First-principles data

formula, symmetry, functional, mean distance from Cs to its 4 nearest neighbours [Å]
CsRbH2Po2, "Amm2, no. 38", r²SCAN, 3.356